- Cu₅Pt₂La₄ [P2/m]: r²SCAN formation energy relative to the convex hull 135 meV per atom, energy of cohesion 4.67 eV atom⁻¹, density of states at the Fermi energy 0.60 per eV per atom, Sommerfeld parameter γ from the bare DOS at E_F 15.6 mJ/(mol K²), mass density 8.51 g/cm³, DFT+SOC formation energy -0.431 eV atom⁻¹
- PdRuCr₄ [F-43m]: r²SCAN formation energy relative to the convex hull 307 meV per atom, energy of cohesion 3.80 eV atom⁻¹, density of states at the Fermi energy 0.53 per eV per atom, Sommerfeld parameter γ from the bare DOS at E_F 7.50 mJ/(mol K²), mass density 9.37 g/cm³
- W2Fe21P6 [Fm-3m]: r²SCAN formation energy relative to the convex hull 83 meV per atom, energy of cohesion 4.76 eV atom⁻¹, density of states at the Fermi energy 0.61 per eV per atom, Sommerfeld parameter γ from the bare DOS at E_F 41.8 mJ/(mol K²), mass density 8.52 g/cm³, DFT+SOC formation energy -0.133 eV atom⁻¹
- Al₂Zn₅Ti₄ [P2/m]: r²SCAN formation energy relative to the convex hull 107 meV per atom, energy of cohesion 3.26 eV atom⁻¹, density of states at the Fermi energy 0.45 per eV per atom, Sommerfeld parameter γ from the bare DOS at E_F 11.6 mJ/(mol K²), mass density 5.53 g/cm³
- Sn₂AgTe₄ [R-3m]: r2SCAN+rVV10 formation energy relative to the convex hull 4 meV per atom, energy of cohesion 3.07 eV atom⁻¹, density of states at the Fermi energy 0.31 per eV per atom, Sommerfeld parameter γ from the bare DOS at E_F 5.11 mJ/(mol K²), mass density 6.88 g/cm³, DFT+SOC formation energy -0.196 eV atom⁻¹
- HoCo3Cu2 [P6/mmm]: r²SCAN formation energy relative to the convex hull 41 meV per atom, density of states at the Fermi energy 0.44 per eV per atom, Sommerfeld parameter γ from the bare DOS at E_F 6.18 mJ/(mol K²), mass density 9.33 g/cm³, μ_net without 4f moments 0.00 μB per formula unit
- PtCo₂Ti₆ [Immm]: r²SCAN formation energy relative to the convex hull 116 meV per atom, energy of cohesion 5.18 eV atom⁻¹, density of states at the Fermi energy 0.88 per eV per atom, Sommerfeld parameter γ from the bare DOS at E_F 18.63 mJ/(mol K²), mass density 7.25 g/cm³, DFT+SOC formation energy -0.376 eV atom⁻¹
- Cr4Rh2Ir3 [C2/m]: r²SCAN formation energy relative to the convex hull 38 meV per atom, energy of cohesion 5.31 eV atom⁻¹, density of states at the Fermi energy 0.86 per eV per atom, Sommerfeld parameter γ from the bare DOS at E_F 18.18 mJ/(mol K²), mass density 13.38 g/cm³, DFT+SOC formation energy -0.184 eV atom⁻¹
- Rh₆CoMn [P4/mmm]: r²SCAN formation energy relative to the convex hull 29 meV per atom, energy of cohesion 5.17 eV atom⁻¹, density of states at the Fermi energy 1.07 per eV per atom, Sommerfeld parameter γ from the bare DOS at E_F 20.16 mJ/(mol K²), mass density 11.3 g/cm³
- In₄YSr₃ [P4/mmm]: r²SCAN formation energy relative to the convex hull 22 meV per atom, energy of cohesion 2.94 eV atom⁻¹, density of states at the Fermi energy 0.55 per eV per atom, Sommerfeld parameter γ from the bare DOS at E_F 10.40 mJ/(mol K²), mass density 5.35 g/cm³
- Ti₂ZrScAs₂ [I4mm]: r²SCAN formation energy relative to the convex hull 0.0 meV per atom, energy of cohesion 5.25 eV atom⁻¹, density of states at the Fermi energy 0.38 per eV per atom, Sommerfeld parameter γ from the bare DOS at E_F 5.40 mJ/(mol K²), mass density 5.94 g/cm³
- WTiC₂ [R-3m]: r²SCAN formation energy relative to the convex hull 110 meV per atom, energy of cohesion 7.47 eV atom⁻¹, density of states at the Fermi energy 0.29 per eV per atom, Sommerfeld parameter γ from the bare DOS at E_F 2.68 mJ/(mol K²), mass density 10.42 g/cm³, DFT+SOC formation energy -0.484 eV atom⁻¹